| Crystal | Space group | Case | Theory | Remark | Result |
|---|---|---|---|---|---|
| tetragonal intermetallic Ca2MgIr4Ga3 | P-4m2 | - | r2SCAN meta-GGA | - | electric field gradient Vzz at Ca 0.34 ×10²¹ V/m²; ηQ(Ca) 0.35; magnitude of the Ca quadrupole coupling constant 0.339 MHz; highest-frequency Ca NQR line 0.072 MHz; electric field gradient Vzz at Mg 0.08 ×10²¹ V/m²; ηQ(Mg) 0.00 |
| orthorhombic barium lanthanum gallium telluride (Ba2LaGaTe5) | Cmc21 | - | r²SCAN+rVV10 | - | atomic volume 37 Å^3/atom |
| Na5In2Ga3O10 | P-1 | - | r²SCAN+rVV10 | - | B0 126 GPa |
| tetragonal intermetallic FeNi6Ag | P4/mmm | - | r2SCAN meta-GGA | - | lightness in the CIE L*a*b* color space 87; a* value -2; CIE b* 4; CIELAB chroma C* 5 |
| triclinic C15H15NO4S | P-1 | - | r²SCAN+rVV10 | - | electron DOS mass mde 6.8 mₑ; CB effective density of states at 300 K 4.5e+20 per cm³; splitting between the lowest and second-lowest conduction bands 0.13 eV; effective mass of a hole (m*h) 33 mₑ; hole DOS effective mass 12 mₑ; valence-band effective DOS at 300 K 1.1e+21 per cm³ |
| half-Heusler TaRhSn | - | - | r²SCAN + spin-orbit coupling | The undoped crystal's own electrons and holes change the coefficient by 10 μV/K or more up to 10¹⁸ per cm³ at 900 K, and the second set's often at heavier doping and lower temperature too. Those values hang on the gap, and on giving electrons and holes the same relaxation time. HSE06 gives these bands a gap of 1.45 eV | S (undoped, 600 K) -545 uV/K; S (undoped, 900 K) -308 uV/K |
| tetragonal F1 O1 Ru1 | P42/m | - | r2SCAN meta-GGA | - | phonon cut-off frequency ν_max 767 cm^-1; frequency of the uppermost LO branch as q → 0 767 cm^-1; mean phonon frequency 358 cm^-1; Debye temperature ΘD based on the mean phonon frequency ⟨ω⟩ 688 K; widest gap in the phonon density of states 58 cm^-1; zero-point energy correction 66.7 meV atom⁻¹ |
| Ta2ZnAl | Amm2 | +1% biaxial strain in the (001) plane | DFT (PBEsol) | - | lowest zone-center optical phonon frequency (negative if imaginary) 72.22 cm^-1 |